DFT results

formula & functional & unit-cell volume [Å³] & number of atoms in the cell \\
\hline
X2-Lu2SiO5 & r2SCAN & 819.2 & 64 \\